r2SCAN gives DyMg2Cr3S8 (R-3m) a conventional cell volume (hexagonal axes) of 848.8 Å³ and a number of formula units Z of 3.